At the r2SCAN meta-GGA level, monoclinic MoHfTi2C4 [C2/m] (at the lattice parameters of Ti2VMoC4) shows a θD^el of 815.7 K.
At the DFT (PBEsol) level, hexagonal LuFrS2 [P63/mmc] shows a θD^el of 222.3 K.
At the DFT (PBEsol) level, orthorhombic RhMo3Ti4 [Pmmm] shows a θD^el of 330.8 K.
According to DFT (PBEsol), tetragonal InCd2NaS4 [I-42m] has a θD^el of 206.2 K.
According to DFT (PBEsol), monoclinic W5Nb [C2/m] has a θD^el of 376.3 K.
At the DFT (PBEsol) level, Ti5Ir6Al [Immm] shows a θD^el of 381.4 K.
At the DFT (PBEsol) level, tetragonal lanthanum orthoantimonate [I41/a] shows a θD^el of 295.8 K.
According to DFT (PBEsol), LiAgZnSiSe3Te [P1] has a θD^el of 215.1 K.
According to HSE06 hybrid DFT, La2Rh2Ag [P2/m] has a θD^el of 183.3 K.
According to DFT (PBEsol), ZnGeSe [P3m1] has a θD^el of 285.0 K.
At the HSE03 level, rhombohedral AuNa4RbP2 [R-3m] shows a θD^el of 203.2 K.
At the DFT (PBEsol) level, Mg2VO3 [Immm] shows a θD^el of 820.8 K.
According to DFT (PBEsol), CaPbSeS [P4mm] has a θD^el of 262.8 K.
At the DFT (PBEsol) level, rhombohedral Ca3SO6 [R-3] (at the lattice parameters of Ca3SeO6) shows a θD^el of 538.0 K.
According to DFT (PBEsol), ZnAt2 [I-42d] has a θD^el of 95.37 K.
According to DFT (PBEsol), CuHf [Pm-3m] has a θD^el of 205.2 K.
According to DFT (PBEsol), trigonal Pb2H2O2ClBr [P3m1] has a θD^el of 177.2 K.
According to DFT (PBEsol), La2AlCd [P4/mmm] has a θD^el of 206.6 K.
According to DFT (PBEsol), monoclinic Ti3N2O [C2/m] has a θD^el of 834.9 K.
At the r2SCAN meta-GGA level, orthorhombic PbIr2 [Pnma] (at the lattice parameters of Ir2Sn) shows a θD^el of 258.7 K.
According to r2SCAN meta-GGA, monoclinic niobium diarsenide [C2/m] (starting from the C2 structure) has a θD^el of 453.7 K.
According to DFT (PBEsol), orthorhombic Zn2PbO3 [Immm] has a θD^el of 340.0 K.
According to HSE06 hybrid DFT, monoclinic Al2InScN4 [C2/m] has a θD^el of 801.7 K.
At the DFT (PBEsol) level, monoclinic Li2Eu2Te2HF [P21/m] (periodic 2/2 multilayer) shows a θD^el of 253.3 K.